First-principles data

Q: What does r2SCAN give for H4NTi3 (R-3m)?
A: The theoretical density is 4.38 g cm⁻³, the decomposition energy (negative if stable) is -5 meV per atom, the cohesive energy is 4.44 eV per atom and the total DOS at the Fermi energy is 0.39 per eV per atom.

Task: estimate the r2SCAN+rVV10 result for B4ThV (Cmmm).
Answer: theoretical density 8.23 g cm⁻³, decomposition energy (negative if stable) -2 meV per atom, cohesive energy 6.81 eV per atom and total DOS at the Fermi energy 0.09 per eV per atom

Q: What does r2SCAN give for CIr3Li3Sn (R3)?
A: The theoretical density is 10.38 g cm⁻³, the decomposition energy (negative if stable) is 197 meV per atom, the cohesive energy is 4.72 eV per atom and the total DOS at the Fermi energy is 0.11 per eV per atom.

Q: What does r2SCAN+rVV10 give for CsGa2SbSe2 (P-4m2)?
A: The theoretical density is 5.20 g cm⁻³ and the cohesive energy is 3.26 eV per atom.